DFT results

orthorhombic C5H5AgClN3O3 [P2_12_12] by r2SCAN+rVV10 => in-plane electron effective mass 3.8 mₑ, electron effective mass for density of states calculations 9.0 mₑ, N_C (300 K) 6.8e+20 cm^-3, energy difference between the first and second conduction bands 0.00 eV, valence-band hole effective mass 22 mₑ, in-plane hole effective mass 29 mₑ
LaAuSO2 [P21] by PBEsol => static relative permittivity 13.1
Pt3Sn (111)/rhombohedral trifluoride-structured AlF3 (11−20) by r2SCAN+rVV10 (remark: this method failed a lab check: a work of adhesion's change between two substrates) => work of separation (WoS) 0.25 J m⁻², min(W_sep, 2γ_metal) 0.25 J m⁻², angle of contact 148 °
tetragonal BaCa2Ti2H14 [I4/mmm] by r2SCAN => elastic constant C11 98.0 GPa, elastic constant C12 31.5 GPa, elastic constant C13 37.2 GPa, elastic constant C33 126 GPa, elastic constant C44 45.8 GPa, elastic constant C66 41.7 GPa
Zr2Cr4Si5 [Ibam], neutral Si vacancy, site 8j at 0.07 0.56 0, Si-rich by r2SCAN => formation energy 1.87 eV
orthorhombic NiP3O9 [Pccn] by r2SCAN+U => magnetization M 0.00 μ_B/atom
tetragonal Fe3Cu4Ga [P4/mmm] by HISS (remark: doubtful: the cell isn't fully relaxed) => magnetization M 1.18 μ_B/atom
orthorhombic Ba3SrHf4O12 [Amm2] by r2SCAN => lowest zone-centre optic mode frequency (negative when imaginary) 32.97 cm-1, orientationally averaged electronic relative permittivity ε_r,∞ 4.274, n_∞ (orientational average) 2.067
ilmenite-type MgSnO3 [R-3], antisite tin on the magnesium sublattice, Δμ at the growth limit of lowest defect ΔH_f by r2SCAN with HSE06 band edges (remark: further charges may be stable) => E_f(q = +2, E_F = E_VBM) -5.75 eV
trigonal Ti6Sn2O [P-3m1] by r2SCAN, from the Fermi surface => ⟨ω_p⟩ 2.01 eV
Pd5AuP [P4/mmm] by r2SCAN => compression modulus 176 GPa
AlGaAs2 (100) [zincblende (110)] covered by tetragonal HfO2 (100), lattice match 2 by r2SCAN+rVV10 => work of interfacial separation 1.25 J m⁻², shortest nearest-neighbour distance across the interface 1.71 Å, dipole-induced potential shift at the interface -1.71 eV
trigonal RbNiRhF6 [P312] by r2SCAN+U shifted to the HSE06 gap => RI (long-wavelength limit) 1.51, high-frequency relative permittivity 2.28, refractive index at 589 nm 1.52, static electronic birefringence 0.033, refractive-index anisotropy at 589 nm 0.036, Abbe no. 56
RbPb2MoF8 [P2/m] by r2SCAN+U => electron effective mass for density of states calculations 1.1 mₑ, N_C (300 K) 3.1e+19 cm^-3, ΔE to next CB (same spin) 0.25 eV, valence-band hole effective mass 22 mₑ, density of states effective mass of holes 14 mₑ, N_V (300 K) 1.3e+21 cm^-3
orthorhombic InAl3Sb4 [Pmn2_1] by r2SCAN+rVV10 => density 4.66 g/cc, signed distance to the hull of all other phases (positive above) 8 meV atom⁻¹, cohesive energy of the solid 3.35 eV atom⁻¹
triclinic Ba2YAlSe5 [P-1], substitutional potassium impurity at the barium site, Wyckoff position 2i (0.13, 0.48, 0.29), at the chemical potential limit that most favours the defect by r2SCAN+rVV10 with HSE06 band edges (remark: further charges may be stable) => ΔH_f (E_F = E_VBM + E_g/2) 0.11 eV
orthorhombic IrSbS [Pca2_1] by r2SCAN+rVV10 => density 10.36 g/cc, signed distance to the hull of all other phases (positive above) -117 meV atom⁻¹, cohesive energy of the solid 5.09 eV atom⁻¹; vs lab value: IrSbS (pyrite type, P213): density 10.45 g/cm³ (298 K, ordered, X-ray density)
monoclinic SrPt3Ga6 [P2_1/m] by r2SCAN => plasma energy ħω_p 3.97 eV, root-mean-square Fermi velocity 5.38 ×10⁵ m/s, ρ_0λ product 17.9 ×10⁻¹⁶ Ω m², ω_p,min 2.77 eV, plasma frequency along the direction where it is highest 5.26 eV, resistivity–mean free path product along the best axis 10.5 ×10⁻¹⁶ Ω m²
monoclinic V(SeO3)2 [P2_1/c] by r2SCAN+U => spontaneous magnetization 0.086 T
hexagonal Zr3Ti2Ga3 [P6_3/mcm] by r2SCAN => number of electrons in occupied 4d states per Zr atom 3.0, occupied Zr 4d band center relative to the Fermi level -1.32 eV, number of electrons in occupied 3d states per Ti atom 2.8, occupied Ti 3d band center relative to the Fermi level -1.13 eV, number of electrons in occupied 4s states per Ga atom 1.2, occupied Ga 4s band center relative to the Fermi level -6.30 eV
La2Pt5Al3 [Ibam] by r2SCAN => absorptive part of the interband relative permittivity at 3 eV 11, absorptive part of the interband relative permittivity at 5 eV 8.0
a-Al2O3-La2O3-TiO2 (30.5 mol% TiO2 and 19.5 mol% La2O3, balance Al2O3) by r2SCAN+rVV10 (remark: a learned potential made the glass) => density 4.214 g/cc, elastic modulus (E) 115.481 GPa, cation coordination number (mean) 5.265, mean bond distance 2.052 Å, energy of formation -3.396 eV atom⁻¹
orthorhombic CsCeCdS3 [Cmcm] by r2SCAN+rVV10 shifted to the HSE06 gap => refractive index along the a axis at 589 nm 2.08, RI at 589 nm (along b) 1.99, refractive index along the c axis at 589 nm 2.07
trigonal Cs2IrPdO6 [P-3m1], neutral cesium monovacancy, 30-atom cell, μ_i = μ_i(pure element) by r2SCAN (remark: not the ground state) => formation energy 5.02 eV